SrAl2TiO6 (R32)
functional: rigid-ion Morse (force field)
cell volume (hexagonal axes, Z = 3): 317.1 Å³